r2SCAN predicts that SrZnGe (P-6m2) has a density of states at the Fermi level of 0.34 per eV per atom.
r2SCAN+rVV10 gives V₇S₁₂ (C2/m, monoclinic) a density of states at the Fermi level of 0.32 per eV per atom.
r2SCAN predicts that Sr₃Rh₄Cu₂ (C2/m, monoclinic) has a density of states at the Fermi level of 0.51 per eV per atom.
r2SCAN+rVV10 gives Ga₅P₃Te₃ (Pmm2, orthorhombic) a density of states at the Fermi level of 0.025 per eV per atom.